First-principles data

indium gallium aluminum nitride (In2Ga5AlN8) [P3m1, #156] by GGA-PBE -> volume of the conventional unit cell 202.4 Å³, number of formula units Z 1
hafnium platinum selenide (HfPtSe4) [P21/m, #11] by LDA -> unit-cell volume (Z = 2) 267.6 Å³
BaBiPO6 [P312, #149] by SevenNet-0 (machine-learned potential) -> unit-cell volume 136.1 Å³, number of atoms in the cell 9, volume per atom 15.12 Å³
TeO2 [Pbca] by HSE06+D3 -> unit cell volume (Z = 8) 343.7 Å³, volume per atom 14.32 Å³
Eu2PI [R-3m] by r2SCAN+rVV10 -> volume of the conventional unit cell (hexagonal axes) 372.0 Å³, number of atoms in the cell 12
intermetallic SrMg3Cd2 [P6/mmm, #191] by rev-vdW-DF2 -> unit cell volume (6 atoms) 155.3 Å³, volume per atom 25.89 Å³
InGaSSe [P63mc, #186] by LDA -> unit-cell volume (8 atoms) 193.8 Å³
intermetallic Th2Hg [I4/mcm, #140] by r2SCAN+rVV10 -> volume of the conventional unit cell (Z = 4) 351.6 Å³
CeAl [Cmcm] by GGA-PBEsol -> volume of the unit cell (Z = 8) 356.2 Å³
Zr2Si (dizirconium silicide) [I4/mcm, #140] by HSE06 -> cell volume (12 atoms) 231.1 Å³
In7N3Sb4 [R3] by GGA-PBEsol -> cell volume V (hexagonal axes) 1018 Å³, number of formula units Z 3
Cs4Au4I3Br9 [Amm2, #38] by GGA-PBEsol -> volume of the conventional unit cell 1392 Å³, number of atoms in the cell 40
strontium palladium bismuth antimonide (Sr4Pd8Bi3Sb) [Fmm2, #42] by HSE06 -> unit-cell volume (Z = 4) 1574 Å³
Cr5GeB2 [I4/mcm] by r²SCAN -> unit cell volume 350.1 Å³, number of formula units Z 4
trigonal lithium metaniobate by SevenNet-0 (machine-learned potential) -> conventional cell volume (hexagonal axes, Z = 6) 334.1 Å³
B2NP [P3m1, #156] by GGA-PBE -> cell volume V 35.41 Å³, number of formula units Z 1
CuAu-type LiBi by r²SCAN -> volume of the unit cell (Z = 1) 47.80 Å³
Mo3WOs2Te8 [P1] by r²SCAN -> unit-cell volume 364.6 Å³, number of formula units Z 1
SrTa2Pt2 [I4/mmm] by PET-OMat-S (machine-learned potential) -> unit cell volume 224.4 Å³, number of atoms in the cell 10, volume per atom 22.44 Å³
titanium niobium carbide (TiNbC2) [Fd-3m, #227] by PET-OMat-S (machine-learned potential) -> unit cell volume (64 atoms) 692.6 Å³
intermetallic ZrIrGa5 [P4/mmm, #123] by GGA-PBEsol -> cell volume V (7 atoms) 117.5 Å³
intermetallic Hf3Ti3OsBi2 [P-62m, #189] by r²SCAN -> cell volume V 183.9 Å³, number of formula units Z 1, volume per atom 20.43 Å³
SiSe2 (silicon(IV) selenide) [C2/c, #15] by r2SCAN+D4 -> volume of the conventional unit cell (Z = 16) 1305 Å³
sodium palladium antimonide (Na2Pd2Sb) [Cmce, #64] by r2SCAN+rVV10 -> unit cell volume 446.0 Å³, number of formula units Z 4